DFT results

Formula, Symmetry, Theory, Direct-transition absorption onset at α = 1 × 10⁴ cm⁻¹ [eV], Theoretical blueshift of the absorption onset from the bandgap [eV], Direct-transition absorption onset at α = 10 × 10⁴ cm⁻¹ [eV], "Linear absorption coefficient (direct transitions, 589 nm) [per μm]", Ideal solar cell efficiency for a 0.5 μm thick absorber with direct absorption only [%]
orthorhombic Ti3Cr2La2Ba3O15, "Cmmm, orthorhombic", r²SCAN+U shifted to the HSE06 gap, 2.95, 0.07, 3.64, 0.00, 5.0